DFT results

Task: estimate the r2SCAN result for Zn₆RuIrLa₈ [Cmmm].
Answer: cell volume 810.1 Å³ and number of formula units Z 2

Q: What does HSE06+D3(BJ) give for TaF₄ [I4/mmm]?
A: The volume of the unit cell (Z = 2) is 133.7 Å³.

Q: What does HSE12s give for Al₂ZnCuY [I4mm]?
A: The unit cell volume (10 atoms) is 180.3 Å³.

Q: What does r2SCAN give for kesterite ZnCu₂SiS₄ [I4̄]?
A: The cell volume (Z = 2) is 286.6 Å³.

Q: What does OFR2 give for AlPdBaSi₂ [I4mm]?
A: The unit cell volume (Z = 2) is 204.1 Å³.

Q: What does PBEsol give for YVRu2 [P4/mmm]?
A: The conventional cell volume is 63.60 Å³ and the number of formula units Z is 1.

Task: estimate the r2SCAN result for SnCdKRb [Amm2].
Answer: cell volume 640.6 Å³ and number of atoms in the cell 16

Q: What does r2SCAN+rVV10 give for KMo3Se3 [P63/m]?
A: The volume of the conventional unit cell (Z = 2) is 316.3 Å³.

Task: estimate the rev-vdW-DF2 result for CuSc₂GeO₅ [P3m1].
Answer: unit cell volume 108.8 Å³ and number of formula units Z 1

Task: estimate the r2SCAN result for BaPtH4 [Immm].
Answer: unit cell volume 170.8 Å³ and number of formula units Z 2

Task: estimate the MACE-MPA-0 (machine-learned potential) result for PdCo₃Si₄ [R3].
Answer: unit cell volume (hexagonal axes, Z = 3) 276.8 Å³

Task: estimate the rev-vdW-DF2 result for Bi₂I₄O₁₃ [P2₁2₁2₁].
Answer: cell volume 1190 Å³ and number of formula units Z 4